{"formula": "La5Sn3", "sg": "I4/mcm", "xc": "DFT (r2SCAN)", "E_hull [meV atom⁻¹]": 0.0, "cohesive energy E_c [eV atom⁻¹]": 4.51, "Fermi-level density of states [per eV per atom]": 0.83, "bare electronic specific heat coefficient γ [mJ/(mol K²)]": 15.68, "density ρ [g/cc]": 6.53, "formation energy E_f calculated with spin–orbit coupling (SOC) [eV atom⁻¹]": -0.835}
{"formula": "FeP₂O₇", "sg": "P2₁/m", "xc": "r2SCAN+U", "molar heat capacity at constant volume at 50 K [J/(mol K)]": 30, "molar heat capacity at constant volume at 100 K [J/(mol K)]": 75, "molar heat capacity at constant volume at 200 K [J/(mol K)]": 134, "molar heat capacity at constant volume at 298 K [J/(mol K)]": 168, "molar heat capacity at constant volume at 600 K [J/(mol K)]": 217, "molar heat capacity at constant volume at 1000 K [J/(mol K)]": 236}
{"formula": "WPt₉Cu₂ intermetallic", "sg": "P4/mmm", "xc": "DFT (r2SCAN)", "E_hull [meV atom⁻¹]": 40, "cohesive energy E_c [eV atom⁻¹]": 5.76, "Fermi-level density of states [per eV per atom]": 0.94, "bare electronic specific heat coefficient γ [mJ/(mol K²)]": 26.6, "density ρ [g/cc]": 19.45, "formation energy E_f calculated with spin–orbit coupling (SOC) [eV atom⁻¹]": -0.172}
{"formula": "CoAl₃ intermetallic", "sg": "C2/m", "xc": "DFT (r2SCAN)", "E_hull [meV atom⁻¹]": 1, "cohesive energy E_c [eV atom⁻¹]": 4.24, "Fermi-level density of states [per eV per atom]": 0.24, "bare electronic specific heat coefficient γ [mJ/(mol K²)]": 2.24, "density ρ [g/cc]": 4.07}
{"formula": "FeGa2(PO4)3", "sg": "C2", "xc": "r2SCAN+U", "vibrational entropy S_vib at T = 50 K [J/(mol K)]": 34, "vibrational entropy S_vib at T = 100 K [J/(mol K)]": 95, "vibrational entropy S_vib at T = 200 K [J/(mol K)]": 216, "vibrational entropy S_vib at T = 298 K [J/(mol K)]": 317, "vibrational entropy S_vib at T = 600 K [J/(mol K)]": 556, "vibrational entropy S_vib at T = 1000 K [J/(mol K)]": 763}
{"formula": "Nb₆Mo₂Ga intermetallic", "sg": "P3̄m1", "xc": "DFT (r2SCAN)", "E_hull [meV atom⁻¹]": 61, "cohesive energy E_c [eV atom⁻¹]": 5.99, "Fermi-level density of states [per eV per atom]": 0.59, "bare electronic specific heat coefficient γ [mJ/(mol K²)]": 12.60, "density ρ [g/cc]": 8.84}
{"formula": "Pt2InGe", "sg": "Pbcm", "xc": "DFT (r2SCAN)", "E_hull [meV atom⁻¹]": 1, "cohesive energy E_c [eV atom⁻¹]": 4.99, "Fermi-level density of states [per eV per atom]": 0.34, "bare electronic specific heat coefficient γ [mJ/(mol K²)]": 3.20, "density ρ [g/cc]": 13.01, "formation energy E_f calculated with spin–orbit coupling (SOC) [eV atom⁻¹]": -0.544}
{"formula": "nickel hafnium selenide Ni₂HfSe₃", "sg": "P2₁/m", "xc": "r2SCAN+rVV10", "E_hull [meV atom⁻¹]": 112, "cohesive energy E_c [eV atom⁻¹]": 4.89, "Fermi-level density of states [per eV per atom]": 0.52, "bare electronic specific heat coefficient γ [mJ/(mol K²)]": 7.32, "density ρ [g/cc]": 7.26, "formation energy E_f calculated with spin–orbit coupling (SOC) [eV atom⁻¹]": -0.782}
{"formula": "AuNp2I8", "sg": "P-1", "xc": "r2SCAN+rVV10", "cohesive energy E_c [eV atom⁻¹]": 3.29, "Fermi-level density of states [per eV per atom]": 0.16, "bare electronic specific heat coefficient γ [mJ/(mol K²)]": 4.2, "density ρ [g/cc]": 6.11, "formation energy E_f calculated with spin–orbit coupling (SOC) [eV atom⁻¹]": -0.954}
{"formula": "rocksalt scandium nitride (ScN)", "sg": "Fm3̄m", "experimental value": "heat capacity 37 J/(mol K)", "xc": "DFT (r2SCAN)", "molar heat capacity at constant volume at 50 K [J/(mol K)]": 1.6, "molar heat capacity at constant volume at 100 K [J/(mol K)]": 10.2, "molar heat capacity at constant volume at 200 K [J/(mol K)]": 28.2, "molar heat capacity at constant volume at 298 K [J/(mol K)]": 37.4, "molar heat capacity at constant volume at 600 K [J/(mol K)]": 46.2, "molar heat capacity at constant volume at 1000 K [J/(mol K)]": 48.6}
{"formula": "calcium nickel rhodium silicide Ca₂NiRh₃Si₄", "sg": "P4̄m2", "xc": "DFT (r2SCAN)", "E_hull [meV atom⁻¹]": 108, "cohesive energy E_c [eV atom⁻¹]": 5.22, "Fermi-level density of states [per eV per atom]": 0.59, "bare electronic specific heat coefficient γ [mJ/(mol K²)]": 13.8, "density ρ [g/cc]": 5.71}
{"formula": "Sr₃Ag₃Al intermetallic", "sg": "C2/m", "xc": "DFT (r2SCAN)", "E_hull [meV atom⁻¹]": 24, "cohesive energy E_c [eV atom⁻¹]": 2.78, "Fermi-level density of states [per eV per atom]": 0.63, "bare electronic specific heat coefficient γ [mJ/(mol K²)]": 10.36, "density ρ [g/cc]": 5.00}
{"formula": "Cu₂B₂Se₃S", "sg": "C2", "xc": "DFT (r2SCAN)", "molar heat capacity at constant volume at 50 K [J/(mol K)]": 38.4, "molar heat capacity at constant volume at 100 K [J/(mol K)]": 89.6, "molar heat capacity at constant volume at 200 K [J/(mol K)]": 142.4, "molar heat capacity at constant volume at 298 K [J/(mol K)]": 166.4, "molar heat capacity at constant volume at 600 K [J/(mol K)]": 189.6, "molar heat capacity at constant volume at 1000 K [J/(mol K)]": 196.0}
{"formula": "VSnS₃Se", "sg": "Ima2", "case": "-2% (001) biaxial strain", "xc": "PBEsol+DMFT", "electronic specific heat coefficient [mJ/(mol K²)]": 22.608}
{"formula": "ZrCoIrZn intermetallic", "sg": "F4̄3m", "xc": "DFT (r2SCAN)", "E_hull [meV atom⁻¹]": 122, "cohesive energy E_c [eV atom⁻¹]": 5.24, "Fermi-level density of states [per eV per atom]": 0.35, "bare electronic specific heat coefficient γ [mJ/(mol K²)]": 3.28, "density ρ [g/cc]": 11.31, "formation energy E_f calculated with spin–orbit coupling (SOC) [eV atom⁻¹]": -0.477}
{"formula": "Ti₂SeS₃", "sg": "Pm", "xc": "r2SCAN+rVV10", "E_hull [meV atom⁻¹]": 2, "cohesive energy E_c [eV atom⁻¹]": 5.09, "Fermi-level density of states [per eV per atom]": 0.05, "bare electronic specific heat coefficient γ [mJ/(mol K²)]": 0.78, "density ρ [g/cc]": 3.74}